Q: What does DFT (r2SCAN) give for Ga3Au7 (space group P63mc)?
A: The plasma frequency is 4.89 eV, the √⟨v_F²⟩ is 7.79 ×10⁵ m/s, the ρ_0λ product is 17.8 ×10⁻¹⁶ Ω m², the min. plasma freq. is 4.13 eV, the largest principal value of ω_p is 5.22 eV and the best-axis ρλ is 15.6 ×10⁻¹⁶ Ω m².